DFT results

r2SCAN meta-GGA run on Eu3Cu2Zn2P4 in P-3m1, no. 164 finished: E above hull = 0.0 meV per atom, atomization energy per atom = 3.76 eV per atom, density of states at the Fermi level = 0.26 per eV per atom, γ_band = 6.8 mJ/(mol K²), density = 6.48 g/cm^3
PBEsol+DMFT run on CrGe in P213, +1.5% biaxial strain in the (001) plane finished: linear specific heat coefficient γ = 22.88 mJ/(mol K²)
r2SCAN meta-GGA run on Sc2NiCu in Fm-3m finished: E above hull = 5 meV per atom, atomization energy per atom = 4.51 eV per atom, density of states at the Fermi level = 0.69 per eV per atom, γ_band = 6.48 mJ/(mol K²), density = 5.42 g/cm^3
r2SCAN meta-GGA run on NiIn with 1 of 12 In atoms replaced by Al finished: relative volume of formation = -6.75 %, formation enthalpy = -0.2392 eV/atom, formation energy relative to competing phases = 0.0210 eV/atom
r2SCAN meta-GGA run on FeIr8 in I4/mmm, no. 139 finished: E above hull = 38 meV per atom, atomization energy per atom = 6.88 eV per atom, density of states at the Fermi level = 0.87 per eV per atom, γ_band = 18.45 mJ/(mol K²), density = 20.98 g/cm^3, E_form (SOC) = -0.033 eV per atom
PBEsol+DMFT run on CuBr2 in Pa-3, no. 205 finished: linear specific heat coefficient γ = 9.858 mJ/(mol K²)
r2SCAN meta-GGA run on MgPdCuIn in F-43m finished: E above hull = 32 meV per atom, atomization energy per atom = 3.43 eV per atom, density of states at the Fermi level = 0.29 per eV per atom, γ_band = 2.68 mJ/(mol K²), density = 7.93 g/cm^3
PET-OMAD-S (machine-learned potential) run on TaW in Fd-3m, no. 227 finished: lowest optical phonon frequency at Γ (imaginary shown as negative) = 149.8 cm⁻¹, linear CTE α_avg (300 K) = 5.951 ppm/°C, Grüneisen constant γ at 300 K = 1.737, constant-pressure heat capacity (Cp) at 300 K = 48.36 J/(mol K), absolute entropy at 298.15 K = 72.26 J/(mol K)
r2SCAN meta-GGA run on Ho3Ga5O12 in Ia-3d finished: constant-volume heat capacity (Cv, 50 K) = 52 J/(mol K), constant-volume heat capacity (Cv, 100 K) = 152 J/(mol K), constant-volume heat capacity (Cv, 200 K) = 300 J/(mol K), constant-volume heat capacity (Cv, 298 K) = 380 J/(mol K), constant-volume heat capacity (Cv, 600 K) = 462 J/(mol K), constant-volume heat capacity (Cv, 1000 K) = 484 J/(mol K)
r2SCAN meta-GGA run on YRh2Sn in I4/mmm finished: E above hull = 0.0 meV per atom, atomization energy per atom = 5.39 eV per atom, density of states at the Fermi level = 0.34 per eV per atom, γ_band = 3.24 mJ/(mol K²), density = 9.53 g/cm^3, E_form (SOC) = -0.817 eV per atom
r2SCAN+rVV10 run on amorphous C75H15B10 at 2.943 g/cm³ (remark: a learned potential made the glass; the glass is under strong stress) finished: vibrational entropy (300 K) = 0.432 k_B per atom, zero-point energy per atom = 193 meV per atom
r2SCAN meta-GGA run on Zr3Pt12Ga in P4/mmm, no. 123 finished: E above hull = 1 meV per atom, atomization energy per atom = 6.47 eV per atom, density of states at the Fermi level = 0.29 per eV per atom, γ_band = 10.9 mJ/(mol K²), density = 17.48 g/cm^3, E_form (SOC) = -0.931 eV per atom
PBEsol+DMFT run on Mn2Fe3Pd in C2/m, no. 12 finished: linear specific heat coefficient γ = 70.80 mJ/(mol K²)
r2SCAN+rVV10 run on Ca2YSe3 in P-3m1, no. 164 finished: E above hull = 10 meV per atom, atomization energy per atom = 5.04 eV per atom, density of states at the Fermi level = 0.23 per eV per atom, γ_band = 3.24 mJ/(mol K²), density = 4.53 g/cm^3
r2SCAN meta-GGA run on GaIrO4 in P21/c, no. 14 finished: E above hull = 0.0 meV per atom, atomization energy per atom = 4.90 eV per atom, density of states at the Fermi level = 0.09 per eV per atom, γ_band = 1.20 mJ/(mol K²), density = 8.72 g/cm^3, E_form (SOC) = -1.368 eV per atom
r2SCAN meta-GGA run on VWMoMn in F-43m, no. 216 finished: E above hull = 105 meV per atom, atomization energy per atom = 5.39 eV per atom, density of states at the Fermi level = 0.63 per eV per atom, γ_band = 5.88 mJ/(mol K²), density = 11.15 g/cm^3, E_form (SOC) = -0.008 eV per atom
r2SCAN, harmonic run on Ga2O3 in Im-3m, no. 229 finished: r2SCAN first phonon gap ω_top/ω_bottom (no gap = 1) = 1, r2SCAN ZPE = 68.2 meV per atom, vibrational contribution to the entropy at 298 K using the r²SCAN functional = 90.5 J/(mol K); vs lab value: Ga2O3 (C2/m): standard entropy = 20.23 cal/(mol K) (298 K)
PBEsol+DMFT run on Sc4FeZn3 in P4/mmm, no. 123, (110) face, slab thickness = 6.8 Å finished: linear specific heat coefficient γ = 20.240 mJ/(mol K²)
r2SCAN meta-GGA run on Ca2Fe12P7 in Pm finished: E above hull = 26 meV per atom, atomization energy per atom = 4.47 eV per atom, density of states at the Fermi level = 0.37 per eV per atom, γ_band = 18.5 mJ/(mol K²), density = 5.89 g/cm^3
r2SCAN meta-GGA run on L12 Zr3In finished: constant-volume heat capacity (Cv, 50 K) = 34.4 J/(mol K), constant-volume heat capacity (Cv, 100 K) = 72.4 J/(mol K), constant-volume heat capacity (Cv, 200 K) = 91.6 J/(mol K), constant-volume heat capacity (Cv, 298 K) = 96.0 J/(mol K), constant-volume heat capacity (Cv, 600 K) = 98.8 J/(mol K), constant-volume heat capacity (Cv, 1000 K) = 99.6 J/(mol K)
r2SCAN meta-GGA run on CaNi2H6 in P6/mmm finished: E above hull = 0.0 meV per atom, atomization energy per atom = 3.15 eV per atom, density of states at the Fermi level = 0.20 per eV per atom, γ_band = 4.14 mJ/(mol K²), density = 3.81 g/cm^3
r2SCAN meta-GGA run on La2IrZn16 in R3m finished: E above hull = 10 meV per atom, atomization energy per atom = 2.35 eV per atom, density of states at the Fermi level = 0.42 per eV per atom, γ_band = 18.6 mJ/(mol K²), density = 8.16 g/cm^3, E_form (SOC) = -0.316 eV per atom
r2SCAN meta-GGA run on Rh2CrGa in P4/mmm finished: E above hull = 9 meV per atom, atomization energy per atom = 4.78 eV per atom, density of states at the Fermi level = 0.54 per eV per atom, γ_band = 5.12 mJ/(mol K²), density = 9.95 g/cm^3
a learned potential, harmonic, at constant volume, without any electrons' part, on a structure that the potential relaxed and DFT didn't run on Ru7IrB16 in Imm2, no. 44 finished: harmonic phonon heat capacity at 298 K calculated with a machine-learned potential = 389 J/(mol K)